Computed values

* Al<sub>2</sub>Pd<sub>4</sub>MgLa in No. 166: r²SCAN optical dielectric constant (real part, 633 nm) -11, imaginary relative permittivity (2nk) at 633 nm 9.3